Simulation summary

At the PET-OMat-S (machine-learned potential) level, the magnesium sulfide MgS (#59) shows a mean lattice thermal conductivity at 300 K of 9.801 W/(m K) and a mean lattice thermal conductivity at 300 K with a single isotope of each element of 10.04 W/(m K).
According to PET-OMAD-S+D3(BJ) (machine-learned potential), SrMg2N2 (P-3m1) (+2% biaxial strain in the (0001) plane) has a mean lattice thermal conductivity at 300 K of 10.99 W/(m K), a lattice thermal conductivity across the c axis at 300 K of 11.98 W/(m K), a lattice thermal conductivity along the c axis at 300 K of 9.015 W/(m K) and a mean lattice thermal conductivity at 300 K with a single isotope of each element of 11.19 W/(m K).
According to GGA-PBEsol, delafossite YCuO2 (R-3m) (+1.5% shear strain between [11-20] and [1-100]) (remark: doubtful: differences from other cells or methods may come from unequal k-meshes, smearings or other settings) has a mean lattice thermal conductivity at 300 K of 16.56 W/(m K), a lattice thermal conductivity across the c axis at 300 K of 15.31 W/(m K), a lattice thermal conductivity along the c axis at 300 K of 19.06 W/(m K) and a mean lattice thermal conductivity at 300 K with a single isotope of each element of 16.79 W/(m K).
At the PET-OMat-S (machine-learned potential) level, the copper gold aluminum oxide CuAuAl2O4 (#187) ((1+1) SL) shows a mean lattice thermal conductivity at 300 K of 25.89 W/(m K), a lattice thermal conductivity across the c axis at 300 K of 30.75 W/(m K), a lattice thermal conductivity along the c axis at 300 K of 16.16 W/(m K) and a mean lattice thermal conductivity at 300 K with a single isotope of each element of 25.98 W/(m K).
According to PET-OMat-S (machine-learned potential), zincblende CaTe has a mean lattice thermal conductivity at 300 K of 3.321 W/(m K) and a mean lattice thermal conductivity at 300 K with a single isotope of each element of 3.376 W/(m K).
According to r²SCAN, the sodium scandium sulfide NaScS2 (#166) has a mean lattice thermal conductivity at 300 K of 6.978 W/(m K), a lattice thermal conductivity across the c axis at 300 K of 8.773 W/(m K), a lattice thermal conductivity along the c axis at 300 K of 3.388 W/(m K) and a mean lattice thermal conductivity at 300 K with a single isotope of each element of 7.019 W/(m K).